Simulation summary

## NaGeP (R3m)
N12 results
lowest zone-center optical phonon frequency (negative if imaginary): 106.3 cm^-1
average electronic part of the relative permittivity: 10.00
long-wavelength refractive index n_∞ averaged over polarisation directions: 3.163

## (10-1) BaP2 surface (P21/c), terminated by Ba over Ba and P, from the bulk band edges
HSE06 results
surface ionization potential (IP): 3.4 eV

## SrxPb1−xSnO3 (x = 0.5)/SrxCa1−xZrO3 (x = 0.5) heterojunction on a (001) Sr0.5Ca0.5ZrO3 substrate
a dielectric-dependent hybrid+SOC results
valence band discontinuity ΔE_v (positive if higher in Sr0.5Pb0.5SnO3): 0.963 eV
theoretical band gap of Sr0.5Pb0.5SnO3: 3.289 eV
theoretical band gap of Sr0.5Ca0.5ZrO3: 6.002 eV

## RhV2C (R-3m)
r2SCAN results
main component V_zz of the EFG tensor at C: 0.10 ×10²¹ V/m²
C quadrupolar asymmetry parameter η_Q: 0.00

## Ni4Ca2Sb3As (P-4m2)
r2SCAN results
unscreened free-carrier plasma energy ħω_p: 3.89 eV
minimum Drude plasma frequency over polarization directions: 2.93 eV
energy of the lowest-lying plasmon: 15.55 eV
−ε′/ε″ (633 nm): 0.37
percentage of solar radiation absorbed by an opaque slab: 42 %
visible light transmittance of a 10 nm film: 47 %

## Zr2RhSi (Amm2)
r2SCAN results
PDOS(E_F) of zirconium 4d orbitals per eV per atom of Zr: 1.04
PDOS(E_F) of rhodium 4d orbitals per eV per atom of Rh: 0.61
PDOS(E_F) of silicon 3p orbitals per eV per atom of Si: 0.25

## Zr2SnPt (C2/m), 4 + 4 superlattice
r2SCAN results
remark: doubtful: it includes the strain energy of another functional's geometry
formation energy from the elements: -0.8 eV per atom

## In4Ga2P5As (P3m1), +3% uniaxial strain along [1-100]
PET-MAD-S 1.6 (machine-learned potential) results
average volume per atom: 25 Å³ per atom

## C4H8N4 (P21/c)
HSE06 results
theoretical energy gap: 6.3 eV

## YCuMnTe3 (Cmcm), at 300 K
r2SCAN+rVV10 results
lattice thermal conductivity: 1.7 W m⁻¹ K⁻¹
lattice thermal conductivity κ_l in the absence of isotopic disorder: 1.7 W m⁻¹ K⁻¹
lattice thermal conductivity at a grain size of 100 nm: 1.2 W m⁻¹ K⁻¹
lattice thermal diffusivity α_L: 1.2 mm²/s
isochoric volumetric heat capacity: 1.43 MJ/(m³ K)
anharmonic phonon linewidth as a percentage of phonon frequency (weighted by heat capacity): 4.3

## ReRa2NaO6 (Fm-3m)
revTPSS results
formation energy from the elements: -2.2 eV per atom

## amorphous Ge15Se64S21
r2SCAN with HSE06's shift results
remark: a learned potential made the glass; this method failed a lab check: Tauc gap, between like materials
theoretical E_g (Tauc): 1.91 eV

## FePt2Au (R-3m)
r2SCAN results
logarithmic volume derivative of the magnetic moment: 0.41
B: 195 GPa

## Cr(110) in contact with Mo2C(101) (ζ-Fe2N type)
r2SCAN+rVV10 results
separation work: 4.18 J/m2
work of adhesion W_ad (at most 2γ_metal): 4.18 J/m2
contact angle: 70.5 degrees
interfacial distance: 1.51 angstrom

## L12 Mn3Ge, double counting: fixed, kelvin: 600
r2SCAN+DMFT at 600 K with a fixed double counting, paramagnetic results
paramagnetic DMFT band gap: 0.0 eV
max. local √⟨m_z²⟩ (DMFT): 3.09 μB
measured: Mn3Ge (phase not stated): band gap 0 eV (a metal, no gap)

## Sc2CBi (P63/mmc)
r2SCAN results
ρλ product along the least favorable axis: 143 ×10⁻¹⁶ Ω m²